With r2SCAN meta-GGA, we obtain for AlGeLa (#191) a density of electronic states g(E) within roughly 0.2 eV on either side of the Fermi level of 0.320 states/eV per atom, a free-carrier plasma energy averaged over all directions of 3.101 eV, an ab-plane unscreened plasma frequency of 3.229 eV, a ħω_p,c of 2.827 eV, a product of resistivity and electron mean free path, averaged over directions of 28.87 10⁻¹⁶ Ω m² and a basal-plane ρλ of 28.43 10⁻¹⁶ Ω m².

Calculations on KZn(HPO4)(H2PO4)·H2O (P-1) with r2SCAN meta-GGA yield a C11 of 50.6 GPa, a C12 of 21.0 GPa, a C13 of 26.8 GPa, a C22 of 47.8 GPa, a C23 of 23.3 GPa and a C33 of 37.4 GPa.

Calculations on Ho2K2PaSe6 (#12) with r2SCAN+rVV10 yield a Pa local moment (4f moments not included) of 0.96 Bohr magnetons.

With r2SCAN with HSE06 band edges, we obtain for Li-site Mg in KLi4NbO5 (#2) (2i, frac. coords. 0.16 -0.0 0.38, growth conditions minimizing the defect's E_form) (remark: further charges may be stable) a defect formation energy ΔHD,q (q = +1, EF = EV) of -2.90 eV and a defect formation energy ΔHD,q (q = 0, EF = EV) of 1.76 eV.

Calculations on FeH10N4O8S2 (#2) with HSE06 hybrid DFT yield a maximum absolute local magnetic moment on Fe (atomic-sphere integration) of 3.50 Bohr magnetons.

Calculations on the I41/a HfGeO4 (001)/I-42m Zr3GeO8 (001) interface with r2SCAN+rVV10 with HSE06 band edges yield a valence band offset (HfGeO4 relative to Zr3GeO8) of -0.236 eV and a conduction band offset (HfGeO4 relative to Zr3GeO8) of 0.292 eV.

With r2SCAN meta-GGA, we obtain for Pt4ScSn3Sr2 (#115) a ρ of 9.76 g/cm3.

Calculations on Cr3Na3Se8Ti (#166) with r2SCAN meta-GGA yield an effective density of states for holes at T = 300 K of 4.5e+19 cm⁻³, an energy separation to the next valence band of the same spin of 0.00 eV and a separation of the valence-band edges of the two spin channels of 0.07 eV.